Computed values

According to r²SCAN, Co8MgLa3 (space group R3m) has a volume of the unit cell (hexagonal axes, 36 atoms) of 582.8 Å³.